DFT results

## hexagonal RaCa$_2$Y$_6$O$_{12}$ (11$\bar{2}$1) (space group P$\bar{6}$)
r2SCAN results
specific surface energy: 1.24 J/m²

## tetragonal TiW$_2$ (001) (space group I4/mmm), 14.2 Å thick
PBEsol results
specific surface energy: 4.57 J/m²

## trigonal KRhSe$_2$ (10$\bar{1}$0) (space group P$\bar{3}$m1), 13.2 Å thick
LAK results
remark: doubtful: it includes the strain energy of another functional's geometry
specific surface energy: 0.45 J/m²

## α-calcium zinc phosphate (100), terminated by 3 O, with ZnO beneath
r2SCAN results
specific surface energy: 0.78 J/m²

## monoclinic Ca$_2$Rh$_2$Sb (100) (space group C2/c), 4.8 Å thick
HSE06 results
remark: doubtful: it includes the strain energy of another functional's geometry
specific surface energy: 1.08 J/m²

## tetragonal Y$_5$PtS$_4$ (100) (space group I4/mmm), 3.9 Å thick
vdW-DF-cx results
remark: doubtful: it includes the strain energy of another functional's geometry
specific surface energy: 1.47 J/m²

## monoclinic Ba$_3$CaPb$_2$O$_8$ (111) (space group Pm)
r2SCAN results
specific surface energy: 0.61 J/m²

## Cs2PdH4 (space group P42/mnm), (101) surface, ending in Cs over 2 H
r2SCAN+rVV10 results
specific surface energy: 0.18 J/m²

## trigonal MgCd$_4$Se$_5$ (10$\bar{1}$1) (space group P3m1)
r2SCAN results
remark: perhaps lowered by a distortion
specific surface energy: 0.45 J/m²

## orthorhombic Pd$_5$Ag$_3$Au$_4$ (001) (space group Pmm2)
r2SCAN results
specific surface energy: 1.31 J/m²

## orthorhombic tantalum(V) nitride (Ta$_3$N$_5$) (space group Cmcm), (110) facet, terminated by 2 N, with N beneath
r2SCAN results
specific surface energy: 1.26 J/m²

## monoclinic Ba$_3$Pd$_2$Sb$_4$ (100) (space group C2/m), terminated by half a plane of Ba, with Sb beneath
r2SCAN+rVV10 results
specific surface energy: 0.85 J/m²

## cubic Rb$_2$GeBr$_6$ (331) (space group Fm$\bar{3}$m)
r2SCAN+rVV10 results
specific surface energy: 0.20 J/m²

## orthorhombic NaIn$_2$SbN$_4$ (110) (space group Pmn2$_1$)
r2SCAN+rVV10 results
specific surface energy: 1.27 J/m²

## rhombohedral chlorotrifluoromethane (CClF$_3$) (space group R3m), (10$\bar{1}$1) facet
r2SCAN+rVV10 results
specific surface energy: 0.08 J/m²

## cubic ScZrFe$_4$ (100) (space group F$\bar{4}$3m)
r2SCAN results
specific surface energy: 2.34 J/m²

## NiPt (space group Pmma), (001) surface
r2SCAN results
specific surface energy: 1.84 J/m²

## rhombohedral Cs$_2$Ba$_2$O$_3$ (0001) (space group R$\bar{3}$m)
r2SCAN results
specific surface energy: 0.03 J/m²

## tetragonal CuZn$_2$AlSe$_4$ (102) (space group I$\bar{4}$2m)
r2SCAN+rVV10 results
specific surface energy: 0.62 J/m²

## orthorhombic potassium tritelluride (K$_2$Te$_3$) (space group Cmc2$_1$), (101) facet
r2SCAN+rVV10 results
specific surface energy: 0.33 J/m²

## rhombohedral Cu$_3$In(BO$_3$)$_2$ (01$\bar{1}$5) (space group R$\bar{3}$)
r2SCAN results
remark: may be polar
specific surface energy: 0.75 J/m²

## orthorhombic Y$_4$ZnGa$_3$ (100) (space group Imm2), 6.0 Å thick
PBEsol results
specific surface energy: 1.31 J/m²

## tetragonal ScSbTe (100) (space group I4/mmm), 8.3 Å thick
r2SCAN+D3(BJ) results
remark: doubtful: the cell isn't fully relaxed
specific surface energy: 0.73 J/m²

## orthorhombic TaV$_3$B$_6$ (115) (space group Amm2)
r2SCAN results
specific surface energy: 2.98 J/m²